Au2GeBi [R-3m] by DFT-r2SCAN => hull distance 78 meV per atom, cohesive energy 3.18 eV/atom, N(E_F) 0.41 per eV per atom, Sommerfeld parameter γ from the bare DOS at E_F 3.84 mJ/(mol K²), density 12.69 g/cm^3, DFT+SOC formation energy 0.090 eV/atom
TiRhPt [P6_3/mmc] by DFT-r2SCAN => hull distance 45 meV per atom, cohesive energy 6.13 eV/atom, N(E_F) 0.62 per eV per atom, Sommerfeld parameter γ from the bare DOS at E_F 4.38 mJ/(mol K²), density 12.99 g/cm^3, DFT+SOC formation energy -0.852 eV/atom
Y2ScIn2 [Immm] by DFT-r2SCAN => hull distance 57 meV per atom, cohesive energy 3.92 eV/atom, N(E_F) 0.55 per eV per atom, Sommerfeld parameter γ from the bare DOS at E_F 6.50 mJ/(mol K²), density 5.43 g/cm^3
FePt5 [Amm2] by DFT-r2SCAN => hull distance 91 meV per atom, cohesive energy 5.65 eV/atom, N(E_F) 0.84 per eV per atom, Sommerfeld parameter γ from the bare DOS at E_F 11.82 mJ/(mol K²), density 19.05 g/cm^3, DFT+SOC formation energy -0.122 eV/atom
Y3Zn9Ga2 [Immm] by DFT-r2SCAN => hull distance 50 meV per atom, cohesive energy 2.65 eV/atom, N(E_F) 0.40 per eV per atom, Sommerfeld parameter γ from the bare DOS at E_F 13.0 mJ/(mol K²), density 6.67 g/cm^3
Zr6Zn23Si [Fm-3m] by DFT-r2SCAN => hull distance 0.0 meV per atom, cohesive energy 2.76 eV/atom, N(E_F) 0.24 per eV per atom, Sommerfeld parameter γ from the bare DOS at E_F 17.1 mJ/(mol K²), density 7.47 g/cm^3
CoV2F9 [C2] by r²SCAN+U => hull distance 31 meV per atom, N(E_F) 0.16 per eV per atom, Sommerfeld parameter γ from the bare DOS at E_F 4.6 mJ/(mol K²), density 3.20 g/cm^3
CoRhAl2 [Fm-3m] by DFT-r2SCAN => hull distance 18 meV per atom, cohesive energy 5.17 eV/atom, N(E_F) 0.24 per eV per atom, Sommerfeld parameter γ from the bare DOS at E_F 2.32 mJ/(mol K²), density 7.19 g/cm^3
La2Ir4ZnSb3 [P-4m2] by DFT-r2SCAN => hull distance 13 meV per atom, cohesive energy 5.28 eV/atom, N(E_F) 0.42 per eV per atom, Sommerfeld parameter γ from the bare DOS at E_F 9.8 mJ/(mol K²), density 11.72 g/cm^3, DFT+SOC formation energy -0.718 eV/atom
Nb4FeGe3 [I4/mcm] by DFT-r2SCAN => hull distance 17 meV per atom, cohesive energy 5.71 eV/atom, N(E_F) 0.45 per eV per atom, Sommerfeld parameter γ from the bare DOS at E_F 8.40 mJ/(mol K²), density 8.44 g/cm^3
V2Ru [Cmcm] by DFT-r2SCAN => hull distance 11 meV per atom, cohesive energy 5.58 eV/atom, N(E_F) 0.57 per eV per atom, Sommerfeld parameter γ from the bare DOS at E_F 4.05 mJ/(mol K²), density 8.51 g/cm^3
Zr2Rh [I4/mcm] by DFT-r2SCAN => hull distance 7 meV per atom, cohesive energy 6.19 eV/atom, N(E_F) 1.35 per eV per atom, Sommerfeld parameter γ from the bare DOS at E_F 9.54 mJ/(mol K²), density 7.95 g/cm^3
YScAu4Al2 [R-3m] by DFT-r2SCAN => hull distance 71 meV per atom, cohesive energy 4.38 eV/atom, N(E_F) 0.37 per eV per atom, Sommerfeld parameter γ from the bare DOS at E_F 7.04 mJ/(mol K²), density 10.78 g/cm^3, DFT+SOC formation energy -0.771 eV/atom
Sc6Ge2SeS3 [C2/m] by DFT-r2SCAN => hull distance 21 meV per atom, cohesive energy 5.31 eV/atom, N(E_F) 0.30 per eV per atom, Sommerfeld parameter γ from the bare DOS at E_F 8.5 mJ/(mol K²), density 4.23 g/cm^3
Ti4PN2S [P-6m2] by DFT-r2SCAN => hull distance 50 meV per atom, cohesive energy 5.99 eV/atom, N(E_F) 0.40 per eV per atom, Sommerfeld parameter γ from the bare DOS at E_F 7.60 mJ/(mol K²), density 4.83 g/cm^3
La3YPd12 [P4/mmm] by DFT-r2SCAN => hull distance 1 meV per atom, cohesive energy 4.90 eV/atom, N(E_F) 0.24 per eV per atom, Sommerfeld parameter γ from the bare DOS at E_F 9.0 mJ/(mol K²), density 10.17 g/cm^3
GdMnB4 [Pbam] by DFT-r2SCAN => hull distance 0.0 meV per atom, cohesive energy 5.95 eV/atom, N(E_F) 0.21 per eV per atom, Sommerfeld parameter γ from the bare DOS at E_F 2.94 mJ/(mol K²), density 7.18 g/cm^3
GdNiBr [P-3m1] by r²SCAN+rVV10 => hull distance 2 meV per atom, cohesive energy 4.72 eV/atom, N(E_F) 0.61 per eV per atom, Sommerfeld parameter γ from the bare DOS at E_F 4.35 mJ/(mol K²), density 6.82 g/cm^3
Fe3ZnN [R-3m] by DFT-r2SCAN => hull distance 17 meV per atom, cohesive energy 4.11 eV/atom, N(E_F) 0.59 per eV per atom, Sommerfeld parameter γ from the bare DOS at E_F 6.95 mJ/(mol K²), density 7.38 g/cm^3
Pt4Cu3Al [I4/mmm] by DFT-r2SCAN => hull distance 0.0 meV per atom, cohesive energy 5.23 eV/atom, N(E_F) 0.37 per eV per atom, Sommerfeld parameter γ from the bare DOS at E_F 6.96 mJ/(mol K²), density 15.25 g/cm^3, DFT+SOC formation energy -0.456 eV/atom
ErNiAl2 [Cmcm] by DFT-r2SCAN => hull distance 0.0 meV per atom, N(E_F) 0.39 per eV per atom, Sommerfeld parameter γ from the bare DOS at E_F 3.64 mJ/(mol K²), density 6.75 g/cm^3
AsP [C2/m] by r²SCAN+rVV10 => hull distance 65 meV per atom, cohesive energy 3.24 eV/atom, N(E_F) 0.10 per eV per atom, Sommerfeld parameter γ from the bare DOS at E_F 0.46 mJ/(mol K²), density 4.58 g/cm^3
Mg2CuIn2 [Ibam] by DFT-r2SCAN => hull distance 83 meV per atom, cohesive energy 2.47 eV/atom, N(E_F) 0.39 per eV per atom, Sommerfeld parameter γ from the bare DOS at E_F 4.65 mJ/(mol K²), density 5.39 g/cm^3
Ru2CrSi [P4/mmm] by DFT-r2SCAN => hull distance 103 meV per atom, cohesive energy 5.60 eV/atom, N(E_F) 0.27 per eV per atom, Sommerfeld parameter γ from the bare DOS at E_F 2.56 mJ/(mol K²), density 9.16 g/cm^3
SrPt2AlSn [P2_1/m] by DFT-r2SCAN => hull distance 76 meV per atom, cohesive energy 4.93 eV/atom, N(E_F) 0.56 per eV per atom, Sommerfeld parameter γ from the bare DOS at E_F 6.65 mJ/(mol K²), density 9.58 g/cm^3, DFT+SOC formation energy -0.902 eV/atom
Ca2CoIrN2 [Pmmm] by DFT-r2SCAN => hull distance 1 meV per atom, cohesive energy 5.00 eV/atom, N(E_F) 0.21 per eV per atom, Sommerfeld parameter γ from the bare DOS at E_F 2.88 mJ/(mol K²), density 6.32 g/cm^3, DFT+SOC formation energy -0.727 eV/atom
La5Ni6Al11 [Cmmm] by DFT-r2SCAN => hull distance 65 meV per atom, cohesive energy 4.52 eV/atom, N(E_F) 0.37 per eV per atom, Sommerfeld parameter γ from the bare DOS at E_F 19.4 mJ/(mol K²), density 5.44 g/cm^3
Sr2AuSi3 [Fmmm] by DFT-r2SCAN => hull distance 0.0 meV per atom, cohesive energy 4.19 eV/atom, N(E_F) 0.11 per eV per atom, Sommerfeld parameter γ from the bare DOS at E_F 1.62 mJ/(mol K²), density 5.36 g/cm^3, DFT+SOC formation energy -0.705 eV/atom
Ta6Mn5Co [Immm] by DFT-r2SCAN => hull distance 17 meV per atom, cohesive energy 5.85 eV/atom, N(E_F) 0.26 per eV per atom, Sommerfeld parameter γ from the bare DOS at E_F 7.4 mJ/(mol K²), density 13.86 g/cm^3, DFT+SOC formation energy -0.145 eV/atom
Hf2ZrPd9 [P4/mmm] by DFT-r2SCAN => hull distance 20 meV per atom, cohesive energy 5.46 eV/atom, N(E_F) 0.20 per eV per atom, Sommerfeld parameter γ from the bare DOS at E_F 5.8 mJ/(mol K²), density 12.28 g/cm^3, DFT+SOC formation energy -0.849 eV/atom
Ti2VO5 [Cmcm] by r²SCAN+U => hull distance 32 meV per atom, N(E_F) 0.21 per eV per atom, Sommerfeld parameter γ from the bare DOS at E_F 3.92 mJ/(mol K²), density 4.06 g/cm^3
Ca5Au4Ga [P4/mmm] by DFT-r2SCAN => hull distance 42 meV per atom, cohesive energy 3.44 eV/atom, N(E_F) 0.58 per eV per atom, Sommerfeld parameter γ from the bare DOS at E_F 13.8 mJ/(mol K²), density 7.43 g/cm^3, DFT+SOC formation energy -0.750 eV/atom